Simulation summary

Mo₃WSe₄Te₄ in Pmm2, no. 25, Ta at the Mo position (site 3 of 3), 1 in every 6 substituted; PBEsol+DMFT; largest lasting moment of a d shell in the paramagnet 0.213 μB; largest instantaneous moment of a d shell 1.785 μB
Ru₂Si₃ in Pbcn, no. 60; DFT-r2SCAN; highest phonon frequency 515 cm-1; highest longitudinal phonon frequency at gamma 515 cm-1; mean phonon frequency 279 cm-1; Debye temperature of the mean phonon frequency 535 K; widest phonon gap 28 cm-1; zero point energy 51.8 meV/atom [experiment: Ru2Si3 (phase not stated): Debye temperature = 435 K (1.5 to 5 K)]
GaICl in C2/m; r2SCAN + SOC; valence spin splitting 0.00 meV; valence spin splitting coefficient α 0.00 eV Å; conduction spin splitting 0.00 meV; conduction spin splitting coefficient α 0.00 eV Å
SnCu₂Cs₂S₄ in Fddd, no. 70; r2SCAN+rVV10; density 4.16 g/cm³; energy above competing phases 9 meV/atom; cohesive energy 3.69 eV/atom
U₄Ba₃O₁₂ in C2/m, no. 12; r2SCAN+U; electron density of states mass 5.3 m_e; effective density of conduction states at 300 K 3e+20 per cm³; distance to the next conduction band of its spin 0.00 eV; hole mass 28 m_e; hole density of states mass 12 m_e; effective density of valence states at 300 K 1e+21 per cm³
Sn₂Ca₃S₇ in P6₃, no. 173; r2SCAN+rVV10; bulk modulus 47 GPa
SrFe₃O₁₃P₃ in P2₁/m, no. 11; r2SCAN+U; shear modulus 45.1 GPa; Young's modulus 117 GPa; Poisson ratio 0.29; density 3.74 g/cm³; hydrostatic bulk modulus 87.9 GPa; universal anisotropy index 0.81
Pnnm OsSb₂(110)/P6₃/mmc MoSe₂(0001) stack, coincidence cell 2; r2SCAN+rVV10 with HSE06 band edges; valence offset (film less substrate) 0.0863 eV; conduction offset (film less substrate) -0.430 eV